DFT-r2SCAN predicts that the (10-1) face of double perovskite Ca2MgWO6 (terminated by O over O) has a filled surface states above valence top of 0.58 eV and a tensile surface stress averaged over directions of 0.1 N/m. r²SCAN+U+rVV10 predicts that the (10-11) face of Cs3W2Cl9 [P6_3/mmc] (terminated by Cl over Cs) has a filled surface states above valence top of 0.37 eV, an empty surface states below conduction bottom of 0.25 eV and a tensile surface stress averaged over directions of 0.0 N/m. DFT-r2SCAN gives the (10-1) face of Lu2WO6 [P2/c] (terminated by 2 O over W) a filled surface states above valence top of 0.97 eV and a tensile surface stress averaged over directions of -0.9 N/m. r²SCAN+rVV10 predicts that the (02-21) face of CPO-27-Cu (C8H2Cu2O6) (terminated by O over 2 O (out of HCO2), HC (out of HCO2) and Cu) has a filled surface states above valence top of 0.11 eV, an empty surface states below conduction bottom of 0.59 eV and a tensile surface stress averaged over directions of 0.3 N/m. DFT-r2SCAN predicts that the (01-12) face of Y2(SO4)3 [R-3c] (terminated by O over SO2) has a filled surface states above valence top of 0.60 eV, an empty surface states below conduction bottom of 0.21 eV and a tensile surface stress averaged over directions of 0.6 N/m.